Calculated properties

crystal	space group	functional	calculated bandgap [eV]
tetragonal Cu$_2$BeSiSe$_4$	I$\bar{4}$2m	DFT (r2SCAN)	1.00